Simulation summary

Q: What does GGA-PBEsol give for BeCu$_{2}$GeSe$_{4}$ (space group I$\bar{4}$2m, No. 121)?
A: The unit cell volume (Z = 2) is 320.1 Å³ and the volume per atom is 20.01 Å³.

Q: What does r2SCAN+D3 give for marcasite iron ditelluride?
A: The unit cell volume (Z = 2) is 124.9 Å³.

Q: What does r2SCAN+rVV10 give for CuInTe2 (space group P212121)?
A: The unit cell volume is 473.6 Å³, the number of atoms in the cell is 16 and the volume per atom is 29.60 Å³.

Task: estimate the GGA-PBEsol result for NbRuCu$_{4}$ (space group F$\bar{4}$3m, No. 216).
Answer: unit cell volume (24 atoms) 298.6 Å³